When CaCrNpO6 [C2/c] is calculated with r²SCAN, the closest Cr–O contact distance is 1.80 Å, the closest Np–O contact distance is 2.01 Å and the closest Ca–O contact distance is 2.37 Å.

When FrYbMnSe3 [Cmcm] is calculated with HSE, the computed band gap is 0.97 eV.

When tetragonal Mg3TaPt4 [P4/mmm, No. 123] is calculated with r²SCAN, the closest Mg–Pt contact distance is 2.73 Å and the closest Ta–Pt contact distance is 2.80 Å.

We ran HSE on a slab cut parallel to the (100) plane of K2MgGeSe4 (≈12-Å-thick layer, indices in the ordered crystal's lattice basis) and found that its computed band gap is 3.10 eV.

We ran r²SCAN+U on monoclinic BeMnPaO5 [C2/c, No. 15] and found that its absolute value of eQV_zz/h at the manganese nucleus is 65.8 MHz and its highest zero-field quadrupole resonance frequency of the Mn nuclei is 19.6 MHz.

We ran DD-RSH-CAM on a S monovacancy in rhombohedral tungsten(IV) sulfide (position 3a, x/a = 0, y/b = 0, z/c = 0.42) and found that its (0/−) thermodynamic transition level above the valence band edge is 1.12 eV and its (0/−) thermodynamic transition level below the conduction band edge is 0.52 eV.

We ran GAM on GaVO4 [I-4] (at 2 GPa) and found that its lowest q = 0 optical phonon frequency ν_opt (minus sign if imaginary) is 119.1 1/cm.

When monoclinic ScSe2 [C2/m, No. 12] is calculated with r²SCAN, the E_above_hull is 98 meV/atom, the cohesive energy E_c is 4.57 eV atom⁻¹ and the density ρ is 4.85 g/cm^3.

We ran r²SCAN+rVV10 on Tl2Sc2SnS6 [C2/m] and found that its E_above_hull is 26 meV/atom, its cohesive energy E_c is 4.47 eV atom⁻¹, its density ρ is 4.93 g/cm^3 and its formation enthalpy with spin-orbit coupling is -1.255 eV atom⁻¹.

We ran r²SCAN on orthorhombic NbZn4 [Imma, No. 74] and found that its unscreened Drude plasma energy is 3.39 eV, its smallest principal value of unscreened ħω_p is 2.75 eV, its lowest plasmon energy ħω_pl is 15.05 eV, its total solar absorptance of an opaque surface is 48 %, its visible light transmittance of a 10 nm film is 27 % and its hyperbolic bandwidth is 0.00 eV.

We ran HSE on C13H11ClF2N2O3 [P-1] and found that its computed minimum direct energy gap is 3.58 eV and its computed band gap in the presence of spin-orbit coupling is 3.57 eV.

We ran r²SCAN on tetragonal CaNiRhAs2 [I-4m2, No. 119] and found that its E_f is -0.74 eV atom⁻¹.

We ran r²SCAN on orthorhombic CaLaMg10 [Pmmm, No. 47] (remark: metallic, and in good metals electrons carry most of the heat) and found that its bulk-to-shear modulus ratio is 1.37, its longitudinal sound velocity is 5.66 km s⁻¹, its transverse sound velocity is 3.44 km s⁻¹, its v_m is 3.80 km s⁻¹, its Debye temperature T_D is 380 K and its minimum phonon thermal conductivity is 0.79 W/(m K).

We ran HSE06 with spin–orbit coupling on triclinic Nb2Se9 [P-1, No. 2] and found that its intrinsic electrical conductivity in the most conductive direction divided by the relaxation time at 900 K is 0.0026 ×10¹⁸ per Ω m s, its undoped electrical conductivity normalised by relaxation time τ (second principal axis, 900 K) is 0.00080 ×10¹⁸ per Ω m s and its σ/τ (no doping, third principal direction, T = 900 K) is 0.00049 ×10¹⁸ per Ω m s.

We ran r²SCAN+D3 on hexagonal terbium indate [P6_3cm, No. 185] (remark: 4f levels left out) and found that its computed band gap is 2.62 eV.

When Mo on Ti's site in amorphous TiO2 (mean over sites) is calculated with HSE (remark: this method missed its lab check; a learned potential made the glass), the vertical transition level (+2 → +1) relative to the valence band maximum is 3.78 eV, the vertical defect level below E_c, charge state +2 to +1 is 0.47 eV, the vertical transition level (+1 → +2) relative to the valence band maximum is 1.74 eV, the vertical defect level below E_c, charge state +1 to +2 is 2.50 eV, the vertical transition level (0 → +1) relative to the valence band maximum is 2.25 eV and the vertical defect level below E_c, charge state 0 to +1 is 1.99 eV.

We ran PBEsol+U on a neutral Ca-on-Co antisite in CaCoC2O6 [R-3] (40-atom cell) and found that its computed max. energy gap near E_F is 2.676 eV and its computed electronic gap between occupied and empty levels is 2.676 eV.

When triclinic C16H18N2O3S [P-1, No. 2] is calculated with r²SCAN+rVV10, the sulfur electric field gradient (V_zz) is -22.9 ×10²¹ V/m², the EFG asymmetry parameter η at the S site is 0.84, the absolute value of eQV_zz/h at the sulfur nucleus is 38.5 MHz and the highest zero-field quadrupole resonance frequency of the S nuclei is 21.4 MHz.

We ran r²SCAN+U on trigonal MgCoTeO6 [P-31c, No. 163] and found that its hole effective mass m_h* in the (001) plane is 15 mₑ and its m_h* along c is 4.6 mₑ.

As measured, HfTiO4 (Pbcn) has a static permittivity of 33.3 (ceramic, quenched (high) form). We ran r²SCAN on tetragonal HfTiO4 (hafnium titanate) [I4_1/a, No. 88] and found that its static dielectric constant is 28.2.

We ran r²SCAN on orthorhombic V12Rh3Ir [Pmmm, No. 47] and found that its Fermi-level DOS including spin-orbit effects is 0.50 per eV per atom and its cohesive energy including spin-orbit coupling is 5.28 eV atom⁻¹.

We ran r²SCAN on KPuMo2O8 [P-3m1] and found that its magnetic moment is 0.42 Bohr magnetons per atom.

We ran r²SCAN+rVV10 on hexagonal AuF3 (auric fluoride) [P6_122, No. 178] and found that its bulk modulus B_0 is 32 GPa.

When an orthorhombic RhPdAuIn2(311) slab [Cmmm, No. 65] is calculated with r²SCAN, the specific surface energy is 1.03 J m-2.